Computed values

## DyPt2Ge2 [P4/nmm]
r²SCAN results
unit cell volume (10 atoms): 183.4 Å³

## In2Al3Sb5 [Imm2]
GGA-PBEsol results
unit cell volume: 623.5 Å³
number of formula units Z: 2